Simulation summary

r2SCAN gives triclinic Ba2Te3 (P-1) a highest Γ-point phonon frequency without LO–TO splitting of 113 cm^-1, a differential Raman cross-section per unit volume of the most intense peak between 120 and 400 cm⁻¹ of 0.0 10⁻⁹ per cm and steradian and a total Raman scattering efficiency in the 120–400 cm⁻¹ range (excluding LO modes) of 0.0 10⁻⁹ per cm and steradian.